First-principles data

Task: estimate the PET-OMat-S (machine-learned potential) result for ScCr3W2 (Cm).
Answer: transverse sound velocity v_t of the polycrystalline aggregate 2.429 km/s and θ_D from elastic constants 333.4 K

Q: What does PET-OMat-S (machine-learned potential) give for ordered Mg0.25Hg0.5Zn0.25Te0.5S0.5 (Fmm2)?
A: The transverse sound velocity v_t of the polycrystalline aggregate is 1.680 km/s and the θ_D from elastic constants is 182.7 K.

Task: estimate the HISS result for KBiIn2I5Cl (P1).
Answer: transverse sound velocity v_t of the polycrystalline aggregate 0.727 km/s and θ_D from elastic constants 68.58 K

Task: estimate the r2SCAN result for BaGa2O4 (C2).
Answer: transverse sound velocity v_t of the polycrystalline aggregate 2.592 km/s and θ_D from elastic constants 343.6 K

Task: estimate the MACE-MPA-0 (machine-learned potential) result for Ti4Zr2CoRh5 (I4/mmm).
Answer: transverse sound velocity v_t of the polycrystalline aggregate 2.030 km/s and θ_D from elastic constants 273.2 K

Task: estimate the MACE-MPA-0 (machine-learned potential) result for Cu3AsSeS3 (Ama2).
Answer: transverse sound velocity v_t of the polycrystalline aggregate 2.129 km/s and θ_D from elastic constants 264.7 K

Q: What does MACE-MPA-0 (machine-learned potential) give for CrCu3Te3Se (R3m)?
A: The transverse sound velocity v_t of the polycrystalline aggregate is 1.576 km/s and the θ_D from elastic constants is 176.2 K.

Q: What does HSE06 give for Sr2PdPtGe6 (Amm2)?
A: The transverse sound velocity v_t of the polycrystalline aggregate is 2.181 km/s and the θ_D from elastic constants is 265.1 K.